When SiGe (space group No. 51) is calculated with mBEEF, the volume of the conventional unit cell (4 atoms) is 84.39 Å³.
We ran r²SCAN on Cu<sub>4</sub>AgU (space group No. 216) (remark: not the ground state; doubtful) and found that its conventional cell volume is 362.9 Å³ and its number of formula units Z is 4.